Computed values

Within BEEF-vdW, Sc2AlIn3Se6 (scandium aluminum indium selenide) in No. 8 (remark: doubtful: the cells may differ in a second way, such as a distortion that only some of them made, so their differences needn't come from the stated change) is found to have an energy of mixing from ScInSe2 and AlInSe2 in the R3m structure of 17.06 meV/atom.